Simulation summary

GGA-PBEsol gives tetragonal NdNi2Si2 (I4/mmm) a unit cell volume (10 atoms) of 151.0 Å³.

LDA predicts that orthorhombic CsIn2 (Imma) has a unit cell volume (12 atoms) of 400.3 Å³ and a volume per atom of 33.36 Å³.

GGA-PBEsol predicts that L12-ordered PtFe3 has a conventional cell volume (Z = 1) of 49.67 Å³.

optB86b-vdW gives trigonal Re2Se3Te (P-3m1) a unit cell volume of 254.8 Å³, a number of formula units Z of 2 and a volume per atom of 21.23 Å³.